formula, symmetry, method, result
CrB-type CaSi, -, PET-MAD-S 1.6 (machine-learned potential), unit cell volume 190.2 Å³; number of formula units Z 4; volume per atom 23.78 Å³
ordered Hf0.5Ti0.5B, "R-3m, no. 166", PET-OMAD-S (machine-learned potential), unit cell volume (hexagonal axes) 150.4 Å³; number of atoms in the cell 12; volume per atom 12.53 Å³
ScTa3Nb5, Imm2, DFT-PBEsol, unit cell volume (Z = 2) 324.3 Å³; volume per atom 18.02 Å³
ordered Sr0.5Ca0.5Co2B2, "F222, no. 22", MACE-MPA-0 (machine-learned potential), unit cell volume (40 atoms) 511.1 Å³
CuAuS4, "P21/m, no. 11", DFT-r2SCAN, unit cell volume 234.7 Å³; number of formula units Z 2
Li4BaZn, "Pmmm, no. 47", DFT-r2SCAN, unit cell volume (Z = 2) 310.4 Å³; volume per atom 25.87 Å³
CuAu-ordered CuAlSe2, "P-4m2, no. 115", rVV10, unit cell volume 87.99 Å³; number of formula units Z 1
Tl2SrSnCl6, R3, r2SCAN+rVV10, "unit cell volume (hexagonal axes, Z = 3) 941.1 Å³"